Within r2SCAN+U, Ba2CaFeO6 (Fm-3m) is found to have a highest pure quadrupole resonance frequency of oxygen of 1.25 MHz.